When monoclinic Zr₂Sc₃Na₃Se₁₀ (C2/m, no. 12) is calculated with HSE06 hybrid DFT, the calculated lowest direct bandgap is 1.24 eV.
When hexagonal OsB (P6₃/mmc, no. 194) is calculated with r2SCAN meta-GGA, the ρ is 16.15 g/cm^3, the E_coh per atom is 7.06 eV atom⁻¹ and the D(E_F) is 0.48 per eV per atom.
When orthorhombic InCl (Pnma, no. 62) is calculated with DFT (PBE), the ρ is 3.98 g/cm^3, the ΔE vs. competing phases is -23 meV/atom and the E_coh per atom is 2.74 eV atom⁻¹. As measured, InCl (P213) has a cohesive energy of 2.95 eV per atom. As measured, InCl (cubic, P213) has a density of 4.19 g/cm³ (298 K).
When hexagonal TcZr₆Te₂ (P6̄2m, no. 189) is calculated with PBEsol with the coupling to phonons, the γ is 40.73 mJ/(mol K²).
We ran DFT-LDA on H4NF (P63mc) (+1% biaxial strain in the (0001) plane) and found that its low-frequency dielectric constant is 3.9.
When monoclinic CdMgPN₃ (Cc, no. 9) is calculated with HSEsol, the ΔE vs. competing phases is 41 meV/atom.
When alpha-Na₃SbS₄ is calculated with r2SCANh, the magnetization M is 0.00 μ_B/atom.
When a free-standing 2D crystal of hexagonal NbSe₂ (P6₃/mmc, no. 194) (3-layer slab) is calculated with PBE+D3(BJ), the cleaving energy is 0.59 J/m^2.
When hexagonal ZrTe (P6₃/mmc, no. 194) is calculated with r2SCAN+rVV10, the E_form is -1.02 eV atom⁻¹.
We ran MACE-MPA-0 (machine-learned potential) on trigonal Ga₂AgTi (P3m1, no. 156) and found that its wavenumber of the lowest-lying optical phonon at the Brillouin zone centre (negative if imaginary) is 47.20 cm^-1.
When orthorhombic Ga₂V₂TiHf (Amm2, no. 38) is calculated with r2SCAN meta-GGA, the minimum plasma energy ħω_p over all directions is 2.28 eV, the free-carrier plasma frequency along the direction where it is highest is 2.48 eV, the Fermi speed is 2.07 10⁵ m/s, the resistivity–mean free path product is 19.9 10⁻¹⁶ Ω m², the best-axis resistivity scaling figure of merit ρ_0 × λ is 17.7 10⁻¹⁶ Ω m² and the resistivity × electron MFP, worst axis is 21.2 10⁻¹⁶ Ω m².
When hcp Lu (at 4 gigapascals) is calculated with DFT (PBEsol) (remark: doubtful), the Fermi-surface average of v_F is 3.246 10⁵ m/s.
We ran PET-OMat-S (machine-learned potential) on trigonal MoWGe (P3m1, no. 156) (remark: doubtful: the cell is unstable against strain in DFT) and found that its elastic tensor component C11 is 162.6 GPa, its elastic tensor component C12 is 204.9 GPa, its elastic tensor component C13 is 160.1 GPa, its elastic tensor component C33 is 365.7 GPa and its elastic tensor component C44 is 14.58 GPa.
When tetragonal ZrSiSe (P4/nmm, no. 129) is calculated with PET-OMAD-S (machine-learned potential), the B_0 is 109 GPa. Experimentally, it has a bulk modulus of 80 GPa (tetragonal P4/nmm, 298 K, Birch-Murnaghan fit, B0' = 16, high-pressure synchrotron XRD).
We ran r2SCAN meta-GGA on trigonal MoW₂ (P3̄m1, no. 164) and found that its bulk resistivity × MFP, basal plane is 7.843 10⁻¹⁶ Ω m² and its ρ_0λ along c is 7.660 10⁻¹⁶ Ω m².
When monoclinic Li₂P₂S₆ (C2/m, no. 12) is calculated with HSE06 hybrid DFT, the calculated E_gap is 2.84 eV.
When BiRe3O12 (P63/m) is calculated with r2SCAN+rVV10, the volume is 15.7 Å^3/atom.
We ran PBEsol on HSE06 bands + SOC on Mg3ZnO4 (Pm-3m) and found that its direction-averaged μ_e at 300 K is 300.6 cm²/(V s), its electron mobility (strain-plane average, 300 K) is 300.6 cm²/(V s) and its μ_e,⊥(300 K) along the strain-plane normal is 300.6 cm²/(V s).
We ran DFT (PBEsol) on tetragonal Zn₂SSe (P4̄m2, no. 115) and found that its volume is 20.7 Å^3/atom.
When LaWO4Br (P-1) is calculated with r2SCAN meta-GGA, the volume is 20.1 Å^3/atom.
When epsilon-TiH₂ is calculated with r2SCAN meta-GGA, the electronic density of states near the Fermi level (within about 0.2 eV) is 0.326 states/eV per atom and the Fermi-surface average of v_F is 2.799 10⁵ m/s.
We ran r2SCAN meta-GGA on trigonal FeK₂O₄ (P3̄m1, no. 164) and found that its ρ is 2.75 g/cm^3 and its E_coh per atom is 4.06 eV atom⁻¹. In the lab, FeK2O4 (Pnma) shows a density of 2.829 g/cm³.
When orthorhombic SnSmGe (Cmcm, no. 63) is calculated with a learned potential, quasi-harmonic to first order, on a structure that the potential relaxed and DFT didn't, the coefficient of linear thermal expansion parallel to c at 300 K (machine learning force field) is 12.3 ppm/°C.
When rhombohedral InScN₂ (R3̄m, no. 166) is calculated with DFT (PBEsol), the wavenumber of the lowest-lying optical phonon at the Brillouin zone centre (negative if imaginary) is 133.4 cm^-1, the one-third of the trace of the high-frequency dielectric tensor is 9.104, the polarization-averaged long-wavelength refractive index is 3.017 and the birefringence n_∥ − n_⊥ relative to the optic axis is -0.077.